CsCaH3 (Pm-3m) was studied in r2SCAN+D4, where its conventional cell volume equals 96.49 Å³ and its number of atoms in the cell equals 5.

TaNb3N4 (C2) was studied in r²SCAN, where its conventional cell volume equals 173.7 Å³ and its number of formula units Z equals 2.

Within r²SCAN, Zr2In (P63/mmc) is found to have a volume of the conventional unit cell of 134.2 Å³ and a number of atoms in the cell of 6.

Ho2LuN3 (P-3m1) was studied in r²SCAN, where its unit cell volume equals 83.64 Å³ and its number of atoms in the cell equals 6.

SiGe (P63mc) was studied in SevenNet-0 (machine-learned potential), where its cell volume V equals 176.0 Å³, its number of formula units Z equals 4 and its volume per atom equals 22.00 Å³.

Within r²SCAN, Mg3Al11 (Immm) is found to have a volume of the unit cell of 510.7 Å³, a number of atoms in the cell of 28 and a volume per atom of 18.24 Å³.

Within r²SCAN, LaIrC2 (P41) is found to have a cell volume V (Z = 4) of 243.7 Å³.

Within PBEsol, Mg3SeTe2 (Immm) is found to have a volume of the conventional unit cell (Z = 2) of 286.8 Å³.

Within r²SCAN, Ac4SbS3 (R-3m) is found to have a unit cell volume (hexagonal axes) of 743.0 Å³ and a number of formula units Z of 3.

Ca2AcSbO6 (Pc) was studied in r²SCAN, where its unit cell volume (20 atoms) equals 280.2 Å³ and its volume per atom equals 14.01 Å³.

Within CHGNet 0.3.0 (machine-learned potential), CaMnF4 (I4/mcm) is found to have a conventional cell volume (Z = 4) of 325.6 Å³ and a volume per atom of 13.57 Å³.

Within r2SCAN+rVV10, Ti3SeS5 (Pmn21) is found to have a unit cell volume of 354.1 Å³ and a number of formula units Z of 2.

Within BLYP, B2 LuIr is found to have a unit cell volume (2 atoms) of 39.43 Å³.

Within r²SCAN, MgNi2Zn3Si2 (P3m1) is found to have a volume of the unit cell of 109.2 Å³ and a number of formula units Z of 1.

Ga4B3P7 (Cm) was studied in PBE, where its cell volume V equals 461.1 Å³ and its number of atoms in the cell equals 28.

Eu3PBi (P-6m2) was studied in PET-OMat-S (machine-learned potential), where its volume of the unit cell equals 199.8 Å³, its number of atoms in the cell equals 5 and its volume per atom equals 39.96 Å³.